C32H16I2N8Sn (P-1) was studied in r2SCAN+rVV10, where its mean Bader basin volume (Sn) equals 11.7 Å³, its mean Bader basin volume (C) equals 10.1 Å³, its mean Bader basin volume (N) equals 15.3 Å³, its mean Bader basin volume (H) equals 7.0 Å³ and its mean Bader basin volume (I) equals 52.3 Å³.